First-principles data

According to r2SCAN+rVV10, R-3m Sb(0001) on R-3m Bi2Se3(0001) (remark: this method failed a lab check: work of separation) has a work of separation of 0.39 J/m².

According to r2SCAN+rVV10, the Pt₃Sn (111)–B-type pentoxide-structured Ta₂O₅ (100) interface (remark: this method failed a lab check: a work of adhesion's change between two substrates) has a work of separation of 1.00 J/m², a work of adhesion (at most twice the metal's surface energy) of 1.00 J/m² and a contact angle of 114 degrees.

According to r2SCAN+rVV10, Fm-3m TiN(100) on Fm-3m HfO2(111) (remark: this method failed a lab check: work of separation) has a work of separation of 1.40 J/m².

According to r2SCAN+rVV10, P63/mmc Zr(10-11) on Fm-3m PbSe(100) (remark: this method failed a lab check: work of separation) has a work of separation of 2.59 J/m².

At the r2SCAN+rVV10 level, cubic Pd (100)/orthorhombic Gd₃NbO₇ (010) (remark: this method failed a lab check: work of separation) shows a work of separation of 1.14 J/m².

At the r2SCAN+rVV10 level, Pm-3m Mg3NF3(100) on Cmc21 Sr2Nb2O7(010) shows a work of separation of 0.88 J/m², a shortest distance across of 2.05 Å and an interface dipole of -0.25 eV.

At the r2SCAN+rVV10 level, hexagonal ZnO (101̄0)/SiC (110) (F4̄3m), coincidence cell 3 shows a work of separation of 3.06 J/m², a shortest distance across of 1.69 Å and an interface dipole of -1.17 eV.

According to r2SCAN+rVV10, cubic PrMg (100)/cubic Cu (100) has a work of separation of 2.33 J/m², a shortest distance across of 2.78 Å and a contact potential of -1.99 eV.

At the r2SCAN+rVV10 level, orthorhombic MoP₂ (111)/cubic CaS (100), coincidence cell 2 (remark: this method failed a lab check: work of separation) shows a work of separation of 0.676 J/m².

According to r2SCAN+rVV10, cubic MgPd (110)/hexagonal MgB₂ (101̄1) has a work of separation of 2.41 J/m², a shortest distance across of 2.35 Å and a contact potential of 0.619 eV.

According to r2SCAN+rVV10, trigonal CaZn₂As₂ (101̄1)/tetragonal AlInAs₂ (100) [zincblende (110)] has a work of separation of 0.47 J/m², a shortest distance across of 2.42 Å and an interface dipole of -0.86 eV.

According to r2SCAN+rVV10, cubic LaMg₂ (100)/tetragonal SrNb₄O₆ (001) has a work of separation of 2.07 J/m², a shortest distance across of 2.51 Å and a contact potential of -0.18 eV.

According to r2SCAN+rVV10, P4/mbm V3B2(100) on P-4m2 HgCdTe2(001) [zincblende (100)] (remark: this method failed a lab check: work of separation) has a work of separation of 2.10 J/m².

At the r2SCAN+rVV10 level, cubic PbSe (100)/orthorhombic CaSO₄ (010) shows a work of separation of 0.25 J/m², a shortest distance across of 2.92 Å and an interface dipole of 0.04 eV.

According to r2SCAN+rVV10, orthorhombic BaZnF₄ (010)/tetragonal CuBS₂ (110) has a work of separation of 0.26 J/m², a shortest distance across of 2.87 Å and an interface dipole of 0.14 eV.

At the r2SCAN+rVV10 level, F-43m BeSe(111)A on Pmn21 Cu2CdSiS4(010) shows a work of separation of 0.62 J/m², a shortest distance across of 2.17 Å and an interface dipole of 0.18 eV.

At the r2SCAN+rVV10 level, cubic Pt (111)/tetragonal ZrO₂ (101) (remark: this method failed a lab check: work of separation) shows a work of separation of 1.37 J/m².

At the r2SCAN+rVV10 level, Fm-3m HfO2(110) on P3221 SiO2(01-11), fit 2 shows a work of separation of 1.93 J/m², a shortest distance across of 1.63 Å and an interface dipole of -1.63 eV.

According to r2SCAN+rVV10, the CoAl (110)–Al-terminated γ-LiAlO2-structured LiAlO₂ (101) interface (remark: this method failed a lab check: a work of adhesion's change between two substrates) has a work of separation of 1.64 J/m², a work of adhesion (at most twice the metal's surface energy) of 1.64 J/m² and a contact angle of 113 degrees.

At the r2SCAN+rVV10 level, cubic TiW (110) [bcc (110)]/cubic KMgH₃ (110) (remark: this method failed a lab check: work of separation) shows a work of separation of 1.81 J/m².

At the r2SCAN+rVV10 level, F-43m AlP(110) on I-42d CuInS2(110), fit 2 shows a work of separation of 0.803 J/m², a shortest distance across of 2.17 Å and an interface dipole of 0.0130 eV.

According to r2SCAN+rVV10, Pnma Ru4Si3(001) on Fm-3m Cu(100), fit 3 has a work of separation of 3.48 J/m², a shortest distance across of 2.39 Å and a contact potential of -0.0414 eV.

At the r2SCAN+rVV10 level, hexagonal Na₃Sb (0001)/rhombohedral MgTiO₃ (0001) shows a work of separation of 1.51 J/m², a shortest distance across of 2.35 Å and an interface dipole of -0.0924 eV.

At the r2SCAN+rVV10 level, P63/mmc MoSe2(0001) on Pnma LaRhO3(110) shows a work of separation of 0.76 J/m², a shortest distance across of 2.50 Å and an interface dipole of 0.51 eV.